Calculations on triclinic Mg$_2$Se$_3$O$_8$ [P$\bar{1}$, triclinic] with r²SCAN yield a volume of the conventional unit cell (Z = 2) of 339.8 Å³.

Calculations on InGa2PAs2 [I-4m2] with GFN1-xTB (tight binding) yield a volume of the conventional unit cell (12 atoms) of 290.2 Å³ and a volume per atom of 24.19 Å³.

Calculations on BaCuFeF6 [P21/c] with r2SCAN+U yield a unit cell volume of 515.2 Å³ and a number of formula units Z of 4.

With rev-vdW-DF2, we obtain for monoclinic Sb$_2$TeSe$_2$ [C2/m, monoclinic] a volume of the unit cell (Z = 4) of 580.3 Å³ and a volume per atom of 29.01 Å³.

Calculations on Sr2HfTiO6 [P4/mmm] with PET-MAD-S 1.6+D3(BJ) (machine-learned potential) yield a unit cell volume of 128.2 Å³ and a number of atoms in the cell of 10.

Calculations on rhombohedral Cr$_7$Nb$_6$ [R$\bar{3}$m, rhombohedral] with GGA-PBEsol yield a unit cell volume (hexagonal axes, Z = 3) of 559.3 Å³ and a volume per atom of 14.34 Å³.

Calculations on fluorite-type SrCl2 [Fm-3m] with PET-OMat-S (machine-learned potential) yield a conventional cell volume of 349.7 Å³ and a number of atoms in the cell of 12.

With r2SCAN+rVV10, we obtain for La3Al [Pm-3m] a unit cell volume of 121.5 Å³ and a number of atoms in the cell of 4.

Calculations on Mg2RhGe [P63/mmc] with r2SCAN+rVV10 yield a volume of the unit cell (8 atoms) of 137.0 Å³.

With HSE06+D3, we obtain for CHN5O3 [Cc] a volume of the conventional unit cell of 454.0 Å³ and a number of formula units Z of 4.

With SevenNet-0+D3(BJ) (machine-learned potential), we obtain for rhombohedral CO$_2$ [R$\bar{3}$m, rhombohedral] a conventional cell volume (hexagonal axes) of 128.9 Å³ and a number of formula units Z of 3.

With GGA-PBE, we obtain for hexagonal AlI$_3$O$_9$ [P6$_3$, hexagonal] a unit cell volume (26 atoms) of 385.9 Å³.